Simulation summary

Crystal  Space group  Case  experimental value  Method  Remark  Result
MgFe2I8  C2/m, No. 12  -  -  r2SCAN+U+rVV10  -  average QTAIM charge of Mg 1.68 e; average QTAIM charge of Fe 1.14 e; average QTAIM charge of I -0.49 e
Ca3MnN3  Cmcm, No. 63  temperature: 600 K  -  r2SCAN  -  3rd-order/2nd-order force ratio in percent for thermal displacements with classical statistics 22; four-phonon share of heat-carrying phonon scattering in per cent 14; off-diagonal contribution to lattice thermal conductivity in percent 13
K2InTiI6  P1, No. 1  -  -  r2SCAN+U+rVV10  -  electron effective mass m_e* at 16° from c 4.9 mₑ; electron effective mass at 15° from [10−1] 14 mₑ
LaInTe2  R3m, No. 160  -  -  r2SCAN  -  hole effective mass (harmonic mean over directions) 0.263 mₑ
ZnMnSi4O10  P4/ncc, No. 130  -  -  r2SCAN+U  -  volume 12 Å3/atom
Mo(O2)F5  Immm, No. 71  -  -  r2SCAN+rVV10  -  average QTAIM charge of Mo 2.92 e; average QTAIM charge of O 0.00 e; average QTAIM charge of F -0.59 e
Na2CuF4  P21/c, No. 14  -  -  r2SCAN  -  closest Cu–F contact distance 1.90 angstrom; closest Na–F contact distance 2.27 angstrom
In3AlGa2Sb6  P31m  -  -  PBEsol  -  bulk elastic modulus 46 GPa
BN  F-43m  holes  -  r2SCAN + SOC  -  thermoelectric power at 300 K and a carrier density of 1e+18 cm⁻³ 592 μV/K; thermoelectric power at 300 K and a carrier density of 1e+19 cm⁻³ 394 μV/K; thermoelectric power at 300 K and a carrier density of 1e+20 cm⁻³ 205 μV/K; thermoelectric power at 300 K and a carrier density of 1e+21 cm⁻³ 62 μV/K
CaFeRuAs2  I-4m2, No. 119  -  -  r2SCAN  -  closest Fe–As contact distance 2.42 angstrom; closest Ru–As contact distance 2.42 angstrom; closest Ca–As contact distance 3.20 angstrom
InAl5PSb5  P3m1, No. 156  -  -  HSE06  doubtful: it includes the strain energy of another functional's geometry  formation energy -0.3 eV per atom
MnInCr2O6  P1, No. 1  -  -  r2SCAN+U  -  stiffness matrix element C11 342 GPa; stiffness matrix element C12 167 GPa; stiffness matrix element C13 144 GPa; stiffness matrix element C22 332 GPa; stiffness matrix element C23 138 GPa; stiffness matrix element C33 277 GPa
F-43m ZnSe(100)/Fm-3m SrSe(100)  -  -  -  r2SCAN+rVV10 with HSE06 band edges  -  valence band offset ΔE_v (positive if lower in the substrate) -1.97 eV; conduction band offset ΔE_c (positive if lower in the substrate) -2.57 eV
MnSc2O4  Fd-3m, No. 227  -  -  r2SCAN+U  -  θ_CW -33 K
FePtNiSi3  Pmm2, No. 25  -  -  mBEEF  -  formation energy -0.2 eV per atom
(100) Fe2Co5Ge surface  Pbam, No. 55  9.7 Å thick film  -  PBEsol  -  surface energy σ 2.7 J m-2
Sr3HgIn  Cmcm, No. 63  -  -  r2SCAN  -  plasma frequency 2.67 eV; RMS Fermi velocity 3.98 ×10⁵ m/s; product of electrical resistivity ρ and carrier mean free path λ 30.1 ×10⁻¹⁶ Ω m²; ħω_p,min 2.52 eV; ω_p,max 2.86 eV; resistivity × MFP along the best axis 28.5 ×10⁻¹⁶ Ω m²
BaFeSeO6  P312, No. 149  at the lattice parameters of BaFeTeO6  -  r2SCAN  -  C44 32.31 GPa; highest spin moment of any atom 1.882 μ_B; polycrystalline Poisson's ratio ν (Hill average) 0.257; longitudinal sound speed in the polycrystalline material 5.517 km s⁻¹; transverse elastic wave velocity in the polycrystal 3.155 km s⁻¹; Debye temperature Θ_D from the average sound velocity 428.2 K
NiMn2O8  P-3, No. 147  temperature: 300 K  -  r2SCAN+U+rVV10  -  a-axis phonon thermal conductivity κ_ph 3.9 W/m-K; b-axis lattice thermal conductivity 3.9 W/m-K; κ_lat (c axis) 1.3 W/m-K
CaScTaIr2  I-4m2, No. 119  -  -  PET-MAD-S 1.6 (machine-learned potential)  without LO-TO splitting  highest phonon wavenumber at q = 0 (without LO–TO splitting) 272 cm⁻¹
C10H13NOS  P-1  -  -  r2SCAN+rVV10  -  size of the N NMR quadrupolar coupling C_Q 3.51 MHz; highest nuclear quadrupole resonance frequency of nitrogen 3.06 MHz; main component V_zz of the EFG tensor at S 20.1 ×10²¹ V/m²; asymmetry parameter of the electric field gradient at S 0.73; size of the S NMR quadrupolar coupling C_Q 33.6 MHz; highest nuclear quadrupole resonance frequency of sulfur 18.2 MHz
BaYZn2Ge2  P63/mmc, No. 194  -  -  r2SCAN  -  average QTAIM charge of Ba 1.19 e; average QTAIM charge of Y 1.70 e; average QTAIM charge of Zn -0.26 e; average QTAIM charge of Ge -1.18 e
Sc2Re  C2/m, No. 12  -  -  r2SCAN  -  formation energy -0.2 eV per atom
MgNb2Pt9  P4/mmm, No. 123  -  -  SevenNet-l3i5 (machine-learned potential)  -  Voigt–Reuss–Hill shear modulus 57.57 GPa; Hill-averaged Young's modulus 158.1 GPa; C11 273.2 GPa; C12 180.6 GPa; C13 174.0 GPa; C33 270.7 GPa
(001) cadmium(II) selenide surface  P42/mnm, No. 136  8.6 Å thick film  CdSe (P63mc): surface ionisation energy = 6.65 eV  HSEsol  -  surface ionization energy 6.4 eV
C44H22F4N4  P-1, No. 2  -  -  r2SCAN+rVV10  -  energy offset between the first and second valence bands 0.03 eV
silver subfluoride (Ag2F)  P-3m1, No. 164  -  -  r2SCAN  -  orbital-resolved DOS at E_F for Ag 4d (eV⁻¹ per Ag atom) 0.033; orbital-resolved DOS at E_F for F 2p (eV⁻¹ per F atom) 0.043
Pd5ZnS  P4/mmm, No. 123  -  -  r2SCAN  -  bulk elastic modulus 163 GPa
BaSiO3  R-3m  Ba vacancy, site 6c at 0 0 0.21  -  r2SCAN with HSE06 band edges  -  zero-phonon line for electron capture in charge state -1 4.05 eV; lattice relaxation energy for electron capture by the -1 charge state 1.29 eV; average phonon energy for electron capture in charge state -1 80 meV; lower-bound estimate of the Huang–Rhys parameter S for electron trapping in charge state -1 16.2; classical energy barrier to non-radiative electron capture by the defect in charge state -1 1.47 eV; free-to-bound emission peak (radiative electron capture, initial q = -1) 2.76 eV
hexagonal digallium trisulfide  -  substitutional Sm impurity at the Ga site (Sm_{Ga}), 6a position with (x, y, z) = (0.01, 0.33, 0)  -  r2SCAN with HSE06 band edges  4f levels left out  (0/+) defect level above the top of the valence band 0.32 eV; donor ionization energy (0/+) 2.60 eV; (2−/0) defect level above the top of the valence band 2.88 eV; (2−/0) defect level below the bottom of the conduction band 0.05 eV
SmRh4B4  P42/nmc, No. 137  -  -  r2SCAN  -  Sm phonon band center 115 cm⁻¹; Rh phonon band center 166 cm⁻¹; B phonon band center 449 cm⁻¹
BiCrGeO6  P42nm  -  -  HSE06  -  maximum absolute site-projected moment within Cr spheres 2.44 μ_B